{"formula": "MnGaP2O8", "sg": "C2", "xc": "BEEF-vdW", "remark": "another spin order may be lower", "magnetic moment [μB/formula unit]": 4.00}
{"formula": "PaPtP", "sg": "P-6m2", "xc": "GGA-PBE", "magnetic moment [μB/formula unit]": 0.00}
{"formula": "Sc8Ag4Ga3Sn", "sg": "Pm-3m", "xc": "GGA-PBEsol", "magnetic moment [μB/formula unit]": 0.00}
{"formula": "TmNi2P2", "sg": "I4/mmm", "xc": "HSE03", "remark": "other calculations of this phase find no net moment", "magnetic moment [μB/formula unit]": 1.33}
{"formula": "CdI2-type cobaltous bromide", "xc": "B3LYP", "remark": "it relaxed far from the starting structure", "magnetic moment [μB/formula unit]": 3.0}
{"formula": "MnRu3", "sg": "Imm2", "xc": "r²SCAN", "magnetic moment [μB/formula unit]": 0.00}
{"formula": "CuSe6Cl2", "sg": "P-1", "xc": "r2SCAN+rVV10", "magnetic moment [μB/formula unit]": 0.00}
{"formula": "Cs2PbCrCl6", "sg": "I4/mmm", "xc": "r2SCAN+U+rVV10", "remark": "the magnetic order is undecided", "magnetic moment [μB/formula unit]": 0.00}